Simulation summary

[r2SCAN's bands fitted to HSE06's (with spin-orbit coupling)] CdSnO3 (Pnma): Eg of the adopted band structure in HSE06 with spin-orbit interaction = 2.57 eV
[r2SCAN's bands fitted to HSE06's (with spin-orbit coupling)] monoclinic CuCdAuSiTe4 (Pc, No. 7): Eg of the adopted band structure in HSE06 with spin-orbit interaction = 1.09 eV